First-principles data

formula; space group; system; functional; result; observed
Mg2HgCd; Pmm2; -; r²SCAN; "volumetric mass density 7.27 g/cm^3; energy relative to the most stable decomposition products 9 meV per atom; energy of cohesion 1.40 eV per atom; N(E_F) 0.29 per eV per atom"; -
rock-salt CeP; -; -; r2SCAN+rVV10; "volumetric mass density 5.55 g/cm^3; energy relative to the most stable decomposition products -272 meV per atom; energy of cohesion 5.68 eV per atom; N(E_F) 1.22 per eV per atom"; density 5.56 g/cm³ (X-ray)
Cs3PaO4; I-4m2; -; r²SCAN; "volumetric mass density 5.99 g/cm^3; energy relative to the most stable decomposition products 45 meV per atom; energy of cohesion 4.97 eV per atom"; -
Ir1 Os8 Re1; R3m; -; r²SCAN; "volumetric mass density 22.38 g/cm^3; energy of cohesion 7.97 eV per atom; N(E_F) 0.63 per eV per atom"; -
Co4GeSi3; R3; -; r²SCAN; "volumetric mass density 7.49 g/cm^3; energy relative to the most stable decomposition products 42 meV per atom; energy of cohesion 4.94 eV per atom; N(E_F) 0.17 per eV per atom"; -
Cl3 Zr1; Cmcm; -; r2SCAN+rVV10; "volumetric mass density 3.43 g/cm^3; energy relative to the most stable decomposition products 48 meV per atom; energy of cohesion 4.55 eV per atom"; Cl3 Zr1 (hexagonal): density 3 g/cm³
Cl6 Cu2 Tc1; R-3; -; r2SCAN+rVV10; "volumetric mass density 3.82 g/cm^3; energy relative to the most stable decomposition products -31 meV per atom; energy of cohesion 3.42 eV per atom"; -
F6 Ir1 Na1 Rb2; Fm-3m; -; r²SCAN; "volumetric mass density 5.40 g/cm^3; energy relative to the most stable decomposition products -28 meV per atom; energy of cohesion 4.05 eV per atom"; -
Ba2 N4 Sn1 Ti1; P4/nmm; -; r²SCAN; "volumetric mass density 6.11 g/cm^3; energy relative to the most stable decomposition products 86 meV per atom; energy of cohesion 4.83 eV per atom"; -
Ni2 S3 Tl1; P-3m1; -; r2SCAN+rVV10; "volumetric mass density 6.25 g/cm^3; energy relative to the most stable decomposition products -8 meV per atom; energy of cohesion 4.06 eV per atom"; -
Ac1 Ba1 Te2; P6_3/mmc; -; PBEsol; "volumetric mass density 6.70 g/cm^3; N(E_F) 0.49 per eV per atom"; -
Au2 Cs1 Li1; I-4m2; -; PBE; "volumetric mass density 7.10 g/cm^3; energy relative to the most stable decomposition products 222 meV per atom; energy of cohesion 2.32 eV per atom; N(E_F) 0.01 per eV per atom"; -
WPo3O9; R-3; -; r²SCAN; "volumetric mass density 8.71 g/cm^3; energy relative to the most stable decomposition products 45 meV per atom; energy of cohesion 4.50 eV per atom"; -
I2 Lu1; P-3m1; -; r2SCAN+rVV10; "volumetric mass density 7.02 g/cm^3; energy relative to the most stable decomposition products 138 meV per atom; energy of cohesion 3.73 eV per atom; N(E_F) 0.52 per eV per atom"; -
H1 Li1; Fm-3m; -; r2SCAN+D4; "volumetric mass density 0.83 g/cm^3; energy relative to the most stable decomposition products -131 meV per atom"; density 0.8 g/cm³ (rock-salt)
I4 Pt1 Te2 Zn2; P-3m1; -; vdW-DF3-opt2; "volumetric mass density 6.67 g/cm^3; energy relative to the most stable decomposition products 81 meV per atom"; -
Li3 N4 W2; R-3m; -; r²SCAN; "volumetric mass density 7.83 g/cm^3; energy of cohesion 5.19 eV per atom; N(E_F) 0.21 per eV per atom"; -
Be2 Fe2 Lu1 Mn1; Cmmm; -; PBE; "volumetric mass density 7.89 g/cm^3; energy relative to the most stable decomposition products 109 meV per atom; energy of cohesion 4.32 eV per atom; N(E_F) 0.79 per eV per atom"; -
Li1 P4 Pa7 S12; P1; -; r2SCAN+rVV10; "volumetric mass density 6.35 g/cm^3; energy relative to the most stable decomposition products 100 meV per atom; energy of cohesion 5.77 eV per atom"; -
Cs3 Na1 O18 Pb8; P6_3/mmc; -; r2SCAN+rVV10; "volumetric mass density 6.35 g/cm^3; energy relative to the most stable decomposition products 66 meV per atom; energy of cohesion 3.81 eV per atom"; -
Au2 Mg3 Pt4 Y3; P-3m1; -; r²SCAN; "volumetric mass density 10.86 g/cm^3; energy relative to the most stable decomposition products 63 meV per atom; energy of cohesion 4.89 eV per atom; N(E_F) 0.52 per eV per atom"; -
LiYbO2; C2/m; -; r²SCAN; "volumetric mass density 7.37 g/cm^3; energy relative to the most stable decomposition products 31 meV per atom; energy of cohesion 5.22 eV per atom"; -
As2 Ba1 In2; P6_3/mmc; -; r2SCAN+rVV10; "volumetric mass density 5.75 g/cm^3; energy relative to the most stable decomposition products 7 meV per atom; energy of cohesion 3.53 eV per atom"; -
Mo1 N4 Zr3; P-6m2; -; PBEsol; "volumetric mass density 7.869 g/cm^3; average nearest-neighbor distance ⟨d_NN⟩ 2.217 Å; unit cell dimension a 3.078 Å; lattice parameter c 10.95 Å; avg. NN distance at the Zr site (6 neighbors) 2.265 Å"; -
antiperovskite Fe3GaN; -; -; PBE; "volumetric mass density 7.68 g/cm^3; energy relative to the most stable decomposition products 15 meV per atom; energy of cohesion 4.69 eV per atom; N(E_F) 0.56 per eV per atom"; -
Cs1 H2 Na1; P3_121; -; r²SCAN; "volumetric mass density 2.55 g/cm^3; energy relative to the most stable decomposition products 22 meV per atom; energy of cohesion 1.86 eV per atom"; -
Os1 Ti3; Pm-3n; -; r²SCAN; "volumetric mass density 8.87 g/cm^3; energy of cohesion 5.86 eV per atom; N(E_F) 1.12 per eV per atom"; -
Ga1 H4 Li1; Pmn2_1; -; r²SCAN; "volumetric mass density 2.11 g/cm^3; energy relative to the most stable decomposition products 14 meV per atom; energy of cohesion 2.44 eV per atom"; -
MnTaO4; P-1; -; r2SCAN+U+rVV10; "volumetric mass density 7.58 g/cm^3; energy relative to the most stable decomposition products -13 meV per atom"; -
S4 Ta4 Te4 Zn1; F-43m; spin-unpolarized; PBE; "volumetric mass density 7.27 g/cm^3; energy of cohesion 4.99 eV per atom"; -
Mn5CrO8; C2/m; -; r2SCAN+U; "volumetric mass density 4.85 g/cm^3; energy relative to the most stable decomposition products 12 meV per atom"; -
H11 K4 Li2 Y3; I4mm; -; PBE; "volumetric mass density 2.16 g/cm^3; energy relative to the most stable decomposition products 37 meV per atom; energy of cohesion 2.64 eV per atom; N(E_F) 0.12 per eV per atom"; -